Calculations on LaPd2Ge2 [I4/mmm] with GGA-PBE yield a cell volume V (Z = 2) of 201.0 Å³ and a volume per atom of 20.10 Å³.

Calculations on BaFe2SnO6 [R3] with GGA-PBEsol yield a volume of the conventional unit cell (hexagonal axes, Z = 3) of 363.9 Å³.